At the r2SCAN level, Cs<sub>4</sub>Li<sub>4</sub>SeS<sub>3</sub> [Cm] (remark: doubtful: the cell and its end members may not have kept one structure) shows an E<sub>mix</sub> (ref. CsLiSe and CsLiS, both Cmcm) of 0.857 meV/atom.